Task: estimate the PBEsol result for monoclinic Sn2Cu2Te3 [No. 14].
Answer: mean distance from the Cu site to its 7 nearest neighbours 2.750 Å